According to r²SCAN+rVV10, AsI$_3$ (#148) has a cell volume V (hexagonal axes, 24 atoms) of 905.5 Å³.
According to r2SCAN meta-GGA, CuAsF$_6$ (#148) has a volume of the unit cell (hexagonal axes) of 309.6 Å³ and a number of formula units Z of 3.
According to MACE-MPA-0 (machine-learned potential), CuPt-ordered GaAlAs$_2$ has a cell volume (hexagonal axes) of 282.3 Å³ and a number of formula units Z of 3.
At the DFT (PBEsol) level, Cu2AlInSeSTe2 (P1) shows a unit cell volume (8 atoms) of 195.2 Å³.
At the DFT (PBE) level, K$_2$TiAs$_2$ (#72) shows a unit-cell volume of 642.7 Å³ and a number of formula units Z of 4.
According to AM05, TaAl$_2$ (#225) has a unit cell volume of 236.9 Å³ and a number of formula units Z of 4.
According to DFT (PBEsol), ThSbTe (#129) has a volume of the unit cell of 173.4 Å³ and a number of atoms in the cell of 6.
According to r2SCAN meta-GGA, KCuMnCl$_6$ (#149) has a unit cell volume (9 atoms) of 236.3 Å³ and a volume per atom of 26.26 Å³.
At the r2SCAN meta-GGA level, Ga$_6$AlSb$_7$ (#119) shows a unit-cell volume of 810.0 Å³ and a number of formula units Z of 2.
At the r2SCAN meta-GGA level, RbSCN (#160) shows a cell volume (hexagonal axes) of 295.2 Å³, a number of formula units Z of 3 and a volume per atom of 24.60 Å³.
At the DFT (PBE) level, TaSbSe$_5$ (#6) shows a unit cell volume (7 atoms) of 270.8 Å³ and a volume per atom of 38.69 Å³.
At the r2SCAN meta-GGA level, Ta$_2$NbCN$_2$ (#44) shows a unit-cell volume of 280.0 Å³ and a number of formula units Z of 4.
At the DFT (PBEsol) level, La$_2$AgSi$_3$ (#187) shows a unit cell volume (6 atoms) of 131.7 Å³ and a volume per atom of 21.95 Å³.
At the r2SCAN meta-GGA level, EuNbO4 (R-3m) shows a unit cell volume (hexagonal axes) of 209.0 Å³ and a number of formula units Z of 3.
According to r2SCAN meta-GGA, Ta$_2$NbCo$_9$ (#166) has a unit cell volume (hexagonal axes, Z = 3) of 419.7 Å³.
According to DFT (PBEsol), HgPb$_2$Br$_4$ (#12) has a cell volume of 513.0 Å³ and a number of formula units Z of 2.
At the r2SCAN meta-GGA level, Ba2ZnTeO6 (Fm-3m) shows a volume of the unit cell (Z = 4) of 540.0 Å³.
At the DFT (PBE) level, Fe2P-type Co$_2$P shows a cell volume (Z = 3) of 96.57 Å³.
According to r2SCAN meta-GGA, Cs$_2$PtAs$_2$ (#63) has a unit cell volume (Z = 4) of 689.4 Å³.
At the r2SCAN meta-GGA level, Ta2AlB (P63/mmc) shows a conventional cell volume (Z = 2) of 120.2 Å³.
At the r2SCAN meta-GGA level, AlB4N3P2 (Cm) shows a unit-cell volume of 179.1 Å³, a number of atoms in the cell of 20 and a volume per atom of 8.953 Å³.
According to MS1, ScInOSe$_2$ (#129) has a cell volume V of 212.5 Å³ and a number of formula units Z of 2.
According to r2SCAN meta-GGA, ZnGa2GeN4 (Pmm2) has a conventional cell volume of 91.93 Å³, a number of formula units Z of 1 and a volume per atom of 11.49 Å³.
According to HSE06 hybrid DFT, TlInAl2Po4 (P4/nbm) has a unit cell volume (16 atoms) of 532.9 Å³.